Simulation summary

[r²SCAN] cubic BaIrZn3 (Pm-3m, cubic): cell volume (Z = 1) = 115.5 Å³
[r²SCAN] trigonal Y2TiAl9 (P-3m1, trigonal): cell volume = 214.0 Å³, number of formula units Z = 1
[GGA-PBEsol] trigonal RbLiIrCl6 (P312, trigonal): cell volume (Z = 1) = 249.4 Å³, volume per atom = 27.71 Å³
[r²SCAN] CoAu2Sn4 (C2/m): cell volume (14 atoms) = 302.4 Å³
[CHGNet 0.3.0 (machine-learned potential)] orthorhombic Sn2CGe (Pmn21, orthorhombic): cell volume = 175.2 Å³, number of atoms in the cell = 8
[HSE] tetragonal Ti2WIn (P4/mmm, tetragonal): cell volume = 69.18 Å³, number of formula units Z = 1
[r²SCAN+U] NpPu2F11 (Ibam): cell volume (56 atoms) = 975.5 Å³, volume per atom = 17.42 Å³
[r²SCAN+D3(BJ)] orthorhombic ScHOSe (Cmc21, orthorhombic): cell volume (Z = 4) = 270.4 Å³